Calculated properties

compound & symmetry & system & method & remark & result & expt. \\
\hline
Ti3Rh2Ga3 & P-62m & - & r2SCAN & - & unscreened free-electron (Drude) plasma energy 2.71 eV; lowest principal unscreened plasma frequency 2.15 eV; energy of the lowest plasmon mode 14.21 eV; −ε1/ε2 at 633 nm 0.17; total solar absorptance of an opaque surface 39 %; light transmittance τv of a 10 nm layer 21 % & - \\
h-BN & - & V_B–Be_B & HSE06 & Be_B–v_B(-4) may not be converged; Be_B–v_B can rearrange into a lower defect & net magnetic moment of the defect with charge -4 0 μB & - \\
C₆H₈O₄ & #1 & - & HSE06+D3 & - & longest center-to-vertex distance in the O coordination polyhedron 1.434 angstrom & - \\
Cu2CdGeSe2S2 & C2 & - & r2SCAN & without LO-TO splitting & highest optical phonon frequency at Γ 354 cm⁻¹ & - \\
C₁₈H₄F₄N₄S₄ & #2 & - & LDA & - & hole effective mass (harmonic mean over directions) 3.086 m_e & - \\
LaCo₉Si₄ & #140 & - & r2SCAN & - & La 5d partial density of states at the Fermi level per eV per La atom 0.36; La 4f partial density of states at the Fermi level per eV per La atom 0.034; Co 3d partial density of states at the Fermi level per eV per Co atom 0.40; Si 3p partial density of states at the Fermi level per eV per Si atom 0.23 & - \\
La₃ONS₂ & #12 & Hᵢ, under the most favorable growth conditions for the defect & r2SCAN with HSE06 band edges & - & defect formation energy of the +1 charge state for EF at the valence band edge -1.44 eV; defect formation energy of the -1 charge state for EF at the valence band edge 3.13 eV & - \\
Ir₄Ga₃Al & #123 & neutral Ir_Ga (site 1 of 2), 32-atom supercell, elemental reference states & PBEsol & - & E_f 2.16 eV & - \\
Cu₂RhSe₄ & #10 & - & r2SCAN & - & elastic stiffness constant C11 149 GPa; elastic stiffness constant C12 52.5 GPa; elastic stiffness constant C13 46.8 GPa; elastic stiffness constant C22 134 GPa; elastic stiffness constant C23 89.1 GPa; elastic stiffness constant C33 129 GPa & - \\
CaMgHf₂N₄ & #166 & - & r2SCAN & - & bulk modulus 188 GPa & - \\
Sc₃Rh₄Ga₈ & #225 & - & r2SCAN & - & unscreened free-electron (Drude) plasma energy 3.46 eV; energy of the lowest plasmon mode 15.76 eV; total solar absorptance of an opaque surface 46 %; light transmittance τv of a 10 nm layer 29 %; avg. Im ε_inter for λ from 800 to 2500 nm 31 & - \\
YCo₂B₂ & #139 & - & r2SCAN & - & magnetic moment per atom 0.00 μB/atom & - \\
Mg₆PtAg₅ & #65 & - & r2SCAN & - & shear modulus 32.5 GPa; E-modulus 85.6 GPa; Poisson ratio 0.32; density ρ 6.94 g/cm3; incompressibility K 77.4 GPa; universal anisotropy index A^U 2.6 & - \\
CsCaBi & #129 & - & r2SCAN+rVV10 & - & electron effective mass 0.20 m_e & - \\
Cs₂LiTaSe₄ & #70 & - & r2SCAN+rVV10 & - & n(Cs 5p) per atom summed over filled states 6.0; DOS-weighted average of E − E_VBM over occupied Cs 5p states -7.68 eV; n(Ta 5d) per atom summed over filled states 3.7; n(Se 4p) per atom summed over filled states 4.8; DOS-weighted average of E − E_VBM over occupied Se 4p states -1.47 eV & - \\
Zr3Ti3Te4 & Amm2 & -1% uniaxial strain along [100] & r2SCAN+D3(BJ) & - & longest center-to-vertex distance in the Ti coordination polyhedron 3.595 angstrom; avg. transverse strain εT 0.172 % & - \\
Bi₂O₃ & #60 & - & HSE06 & - & calculated VBM–CBM gap 3.38 eV & Bi2O3 (α, P21/c): band gap 2.84 eV (powder) \\
Al₂CS & #115 & 600 K & r2SCAN & - & κ_lat 40 W/m·K; isotopically pure κph 40 W/m·K; κ_lat (grain size 100 nm) 24 W/m·K; lattice component of thermal diffusivity 16 mm²/s; isochoric volumetric heat capacity 2.49 MJ/(m³ K); heat-capacity-weighted anharmonic phonon linewidth as a percentage of frequency 0.79 & - \\
CaNbNO2 & P4mm & - & HSE06 & - & calculated VBM–CBM gap 3.28 eV & CaNbNO2 (Pnma): optical gap 1.9 eV (powder, diffuse reflectance onset) \\
Ir3Ni2GeSi4 & Amm2 & - & rMS-RPBEl & doubtful: it includes the strain energy of another functional's geometry & enthalpy of formation -0.28 eV atom⁻¹ & - \\
SrGa₂O₄ & #14 & 300 K & r2SCAN & - & κ_lat 1.5 W/m·K; isotopically pure κph 1.5 W/m·K; κ_lat (grain size 100 nm) 1.3 W/m·K; lattice component of thermal diffusivity 0.67 mm²/s; isochoric volumetric heat capacity 2.27 MJ/(m³ K); heat-capacity-weighted anharmonic phonon linewidth as a percentage of frequency 2.9 & - \\
YMg₁₀Ag₂ & #69 & - & r2SCAN & - & elastic stiffness constant C11 100 GPa; elastic stiffness constant C12 20.3 GPa; elastic stiffness constant C13 24.2 GPa; elastic stiffness constant C22 80.9 GPa; elastic stiffness constant C23 41.8 GPa; elastic stiffness constant C33 80.0 GPa & - \\
Cu₄OsNb₃O₁₂ & #148 & - & r2SCAN+U & - & maximum local magnetic moment 1.16 μB; net magnetization 0.00 T; FM stabilisation energy against the most favourable competing order -86 meV per magnetic atom & - \\
Hf2VS2Se4 & P3m1 & on the lattice of Hf2TaS2Se4 & HSE06 & - & calculated VBM–CBM gap 0.00 eV & - \\
MnCoB₃ & #63 & - & r2SCAN, harmonic & - & maximum phonon frequency (r2SCAN) 892 cm⁻¹; lowest phonon frequency at cell-doubling wave vectors from r2SCAN (negative values denote imaginary modes) 87 cm⁻¹; band-edge frequency ratio f_upper/f_lower of the first phononic bandgap calculated with r2SCAN (1 if no gap exists) 1.25; volumetric heat capacity at 298 K in the harmonic approximation (r2SCAN) 3.601 MJ/(m³·K) & - \\
HfB₂ (101̄1)/MgTiO₃ (0001) & - & - & r2SCAN+rVV10 with HSE06 band edges & this method failed a lab check: a barrier's change between two metals on one substrate & Schottky barrier Φn 1.05 eV; Schottky barrier Φp 4.21 eV & - \\
MgNi₂(PO₄)₂ & #15 & - & r2SCAN+U & - & n-type DOS effective mass 22 m_e; conduction-band effective DOS at room temperature 2.6e+21 cm^-3; energy difference from the first conduction band to the next with the same spin 0.00 eV; effective mass of holes 19 m_e; mdh* 9.2 m_e; effective density of states in the valence band at room temperature 7e+20 cm^-3 & - \\
ZnAl₂O₄ (110) on tetragonal BaTiO₃ (110), fit 2 & - & - & r2SCAN+rVV10 with HSE06 band edges & - & ΔEv (ZnAl₂O₄ relative to BaTiO₃) -0.172 eV; ΔEc (ZnAl₂O₄ relative to BaTiO₃) 2.58 eV & - \\
SnGeTe₂ & #11 & (001) facet & r2SCAN & - & surface formation energy 0.19 J m-2 & - \\
SrLa₃Zn₂ & #123 & Mg_Zn, 1 of 8 replaced & r2SCAN & - & lattice parameter a 3.880 angstrom; c lattice constant 13.35 angstrom; mean dopant-site bond length (CN = 13) 3.530 angstrom; change in average atomic volume 1.098 % & - \\
MgAl2O4 spinel & Fd-3m & -1% biaxial strain in the (110) plane & HSE06 & - & electron effective mass 0.39 m_e & - \\
Ta2Nb & P-3m1 & - & r2SCAN & - & Ta 5d partial density of states at the Fermi level per eV per Ta atom 1.01; Nb 4d partial density of states at the Fermi level per eV per Nb atom 0.99 & - \\